Ti2ON2 (C2/c)
functional: DFT-r2SCAN
unit cell volume (Z = 4): 207.2 Å³

Si2GeC (P-4m2)
functional: GFN1-xTB (tight binding)
unit cell volume: 65.23 Å³
number of formula units Z: 1

face-centered cubic Pt
functional: DFT-PBEsol
unit cell volume (4 atoms): 60.07 Å³
volume per atom: 15.02 Å³

MgTiIrGa (F-43m)
functional: DFT-r2SCAN
unit cell volume: 238.6 Å³
number of formula units Z: 4

PbLa2Br2 (R-3m)
functional: r²SCAN+rVV10
unit cell volume (hexagonal axes): 539.7 Å³
number of atoms in the cell: 15

Ni5SnP (P4/mmm)
functional: SevenNet-l3i5 (machine-learned potential)
unit cell volume: 87.33 Å³
number of atoms in the cell: 7

ZrIrAs (P42/mmc)
functional: DFT-r2SCAN
unit cell volume: 117.7 Å³
number of atoms in the cell: 6
volume per atom: 19.62 Å³

TaW3N (P4/nmm)
functional: DFT-r2SCAN
unit cell volume (10 atoms): 138.2 Å³

CrBi2SnO6 (R3)
functional: DFT-PBEsol
unit cell volume (hexagonal axes, Z = 3): 392.4 Å³

Ag2InSn (P3m1)
functional: SevenNet-0 (machine-learned potential)
unit cell volume (8 atoms): 181.9 Å³

V2SiO5 (P-1)
functional: r²SCAN+U
unit cell volume: 334.1 Å³
number of formula units Z: 4

zinc-blende HgTe
functional: DFT-PBEsol
unit cell volume: 276.0 Å³
number of formula units Z: 4

BaSc4Zr2GeC4 (P21/m)
functional: DFT-r2SCAN
unit cell volume: 494.2 Å³
number of atoms in the cell: 24

CdZnAs2S6 (C2)
functional: PBE+D3(BJ)
unit cell volume (20 atoms): 429.0 Å³

CoBi3 (P2/c)
functional: r²SCAN+rVV10
unit cell volume: 661.0 Å³
number of atoms in the cell: 24

Ir6Zn3AlGa2 (Immm)
functional: r²SCAN+SOC
unit cell volume: 325.4 Å³
number of atoms in the cell: 24

orthorhombic Sr2Si
functional: DFT-r2SCAN
unit cell volume: 400.4 Å³
number of formula units Z: 4

Ta2NbMoS8 (Pmm2)
functional: HSE06+D3(BJ)
unit cell volume (Z = 1): 215.4 Å³

Sr24Sn3SiO32 (Pm-3m)
functional: r²SCANh
unit cell volume: 1019 Å³
number of atoms in the cell: 60
volume per atom: 16.99 Å³

wurtzite CoO (P63mc)
functional: r²SCAN+U
unit cell volume: 47.76 Å³
number of formula units Z: 2
volume per atom: 11.94 Å³

RbNa3Br4 (Pm-3m)
functional: PBE+D4
unit cell volume (8 atoms): 255.6 Å³

Cs2AgVBr6 (Fm-3m)
functional: r²SCAN+U+rVV10
unit cell volume: 1240 Å³
number of atoms in the cell: 40

MgCd2SSe2 (Imm2)
functional: DFT-r2SCAN
unit cell volume: 320.5 Å³
number of atoms in the cell: 12

pyrite-type PbO2
functional: DFT (LDA)
unit cell volume: 149.4 Å³
number of formula units Z: 4
volume per atom: 12.45 Å³

OsAsP (Pmn21)
functional: DFT-r2SCAN
unit cell volume (6 atoms): 95.34 Å³

Mg(OH)F (Pnma)
functional: DFT-HSE06
unit cell volume (16 atoms): 145.9 Å³

InPSTe2 (Imm2)
functional: DFT-PBEsol
unit cell volume: 508.2 Å³
number of atoms in the cell: 20
volume per atom: 25.41 Å³

ScGe2 (Cmcm)
functional: PET-OMat-S (machine-learned potential)
unit cell volume (12 atoms): 223.7 Å³

Sr2Pt (Pnma)
functional: DFT (LDA)
unit cell volume: 388.6 Å³
number of formula units Z: 4
volume per atom: 32.38 Å³

AgCu2Ti (F-43m)
functional: DFT (LDA)
unit cell volume (16 atoms): 216.9 Å³

In4BAs2PSb2 (Cm)
functional: PET-MAD-S 1.6+D3(BJ) (machine-learned potential)
unit cell volume: 523.8 Å³
number of formula units Z: 2

La4SbP3 (Pm-3m)
functional: DFT-PBE
unit cell volume: 238.4 Å³
number of formula units Z: 1